{"formula": "magnetoplumbite-type strontium hexaferrite", "xc": "r2SCAN+U", "iron 3d occupation number per atom": 5.7, "mean energy of the filled iron 3d states measured from the valence band edge [eV]": -5.82, "oxygen 2p occupation number per atom": 5.2, "mean energy of the filled oxygen 2p states measured from the valence band edge [eV]": -3.22}
{"formula": "Cu2(CH4N2S)(CN)2", "sg": "P2_1, #4", "xc": "DFT (r2SCAN)", "hydrogen 1s occupation number per atom": 0.5, "mean energy of the filled hydrogen 1s states measured from the valence band edge [eV]": -9.25, "sulfur 3p occupation number per atom": 4.5, "mean energy of the filled sulfur 3p states measured from the valence band edge [eV]": -3.78}
{"formula": "Pb4SnSe5", "sg": "R-3m", "xc": "r2SCAN+rVV10", "lead 6s occupation number per atom": 1.9, "mean energy of the filled lead 6s states measured from the valence band edge [eV]": -7.84, "lead 6p occupation number per atom": 1.6, "tin 5s occupation number per atom": 1.9, "mean energy of the filled tin 5s states measured from the valence band edge [eV]": -5.91, "tin 5p occupation number per atom": 1.7}
{"formula": "RhAgTeO6", "sg": "P-31c, #163", "xc": "DFT (r2SCAN)", "silver 4d occupation number per atom": 9.5, "barycentre of the filled part of the Ag 4d band referenced to the Fermi energy [eV]": -2.36, "rhodium 4d occupation number per atom": 6.9, "barycentre of the filled part of the Rh 4d band referenced to the Fermi energy [eV]": -3.48, "tellurium 5s occupation number per atom": 0.8, "barycentre of the filled part of the Te 5s band referenced to the Fermi energy [eV]": -10.13}
{"formula": "Ba-Ca-Mg compound BaCa5Mg4", "sg": "P4/mmm, #123", "xc": "DFT (r2SCAN)", "barium 5p occupation number per atom": 6.0, "barycentre of the filled part of the Ba 5p band referenced to the Fermi energy [eV]": -14.48}
{"formula": "Y-Mg-Pt compound YMg2Pt9", "sg": "R-3m, #166", "xc": "DFT (r2SCAN)", "yttrium 4d occupation number per atom": 1.9, "barycentre of the filled part of the Y 4d band referenced to the Fermi energy [eV]": -3.25, "platinum 5d occupation number per atom": 9.0, "barycentre of the filled part of the Pt 5d band referenced to the Fermi energy [eV]": -3.49}
{"formula": "Y5Rh19P12 (yttrium rhodium phosphide)", "sg": "P-62m, #189", "xc": "DFT (r2SCAN)", "yttrium 4d occupation number per atom": 2.2, "barycentre of the filled part of the Y 4d band referenced to the Fermi energy [eV]": -3.41, "rhodium 4d occupation number per atom": 8.2, "barycentre of the filled part of the Rh 4d band referenced to the Fermi energy [eV]": -3.43, "phosphorus 3p occupation number per atom": 3.5, "barycentre of the filled part of the P 3p band referenced to the Fermi energy [eV]": -5.49}
{"formula": "Ba2Pd6SiAs", "sg": "R-3m", "xc": "DFT (r2SCAN)", "arsenic 4s occupation number per atom": 1.5, "barycentre of the filled part of the As 4s band referenced to the Fermi energy [eV]": -12.16, "arsenic 4p occupation number per atom": 3.9, "barycentre of the filled part of the As 4p band referenced to the Fermi energy [eV]": -3.98}
{"formula": "Hf-Fe-In compound HfFeIn5", "sg": "P4/mmm, #123", "xc": "DFT (r2SCAN)", "indium 5p occupation number per atom": 2.1, "barycentre of the filled part of the In 5p band referenced to the Fermi energy [eV]": -3.92}
{"formula": "Sc3MgS (scandium magnesium sulfide)", "sg": "Pm-3m, #221", "xc": "DFT (r2SCAN)", "scandium 3d occupation number per atom": 2.0, "barycentre of the filled part of the Sc 3d band referenced to the Fermi energy [eV]": -1.35, "sulfur 3p occupation number per atom": 4.6, "barycentre of the filled part of the S 3p band referenced to the Fermi energy [eV]": -5.69}
{"formula": "silver gallium telluride (AgGaTe2)", "sg": "P-4m2, #115", "xc": "r2SCAN+rVV10", "silver 4d occupation number per atom": 9.9, "mean energy of the filled silver 4d states measured from the valence band edge [eV]": -4.20, "gallium 4s occupation number per atom": 1.2, "mean energy of the filled gallium 4s states measured from the valence band edge [eV]": -7.45, "gallium 4p occupation number per atom": 1.8, "tellurium 5s occupation number per atom": 1.7}
{"formula": "Ni4Sr2GeP3", "sg": "P-4m2, #115", "xc": "DFT (r2SCAN)", "nickel 3d occupation number per atom": 8.9, "barycentre of the filled part of the Ni 3d band referenced to the Fermi energy [eV]": -2.10, "germanium 4s occupation number per atom": 1.6, "barycentre of the filled part of the Ge 4s band referenced to the Fermi energy [eV]": -8.78, "germanium 4p occupation number per atom": 3.0, "barycentre of the filled part of the Ge 4p band referenced to the Fermi energy [eV]": -3.52}
{"formula": "SrLa5Mg4", "sg": "P4/mmm", "xc": "DFT (r2SCAN)", "lanthanum 5d occupation number per atom": 2.7, "barycentre of the filled part of the La 5d band referenced to the Fermi energy [eV]": -1.00, "lanthanum 4f occupation number per atom": 0.1, "barycentre of the filled part of the La 4f band referenced to the Fermi energy [eV]": -0.60}
{"formula": "Ti6RhTe2 (titanium rhodium telluride)", "sg": "P-62m, #189", "xc": "DFT (r2SCAN)", "titanium 3d occupation number per atom": 3.0, "barycentre of the filled part of the Ti 3d band referenced to the Fermi energy [eV]": -1.61, "rhodium 4d occupation number per atom": 8.2, "barycentre of the filled part of the Rh 4d band referenced to the Fermi energy [eV]": -3.47, "tellurium 5s occupation number per atom": 1.6, "barycentre of the filled part of the Te 5s band referenced to the Fermi energy [eV]": -13.36}
{"formula": "Hf2Ni12P7", "sg": "P-6", "xc": "DFT (r2SCAN)", "hafnium 5d occupation number per atom": 3.3, "barycentre of the filled part of the Hf 5d band referenced to the Fermi energy [eV]": -3.59, "nickel 3d occupation number per atom": 8.8, "barycentre of the filled part of the Ni 3d band referenced to the Fermi energy [eV]": -2.66, "phosphorus 3p occupation number per atom": 3.8, "barycentre of the filled part of the P 3p band referenced to the Fermi energy [eV]": -5.83}
{"formula": "Pt2RhSi (platinum rhodium silicide)", "sg": "C2/m, #12", "xc": "DFT (r2SCAN)", "platinum 5d occupation number per atom": 8.9, "barycentre of the filled part of the Pt 5d band referenced to the Fermi energy [eV]": -3.90, "rhodium 4d occupation number per atom": 8.3, "barycentre of the filled part of the Rh 4d band referenced to the Fermi energy [eV]": -2.90, "silicon 3p occupation number per atom": 2.6, "barycentre of the filled part of the Si 3p band referenced to the Fermi energy [eV]": -5.35}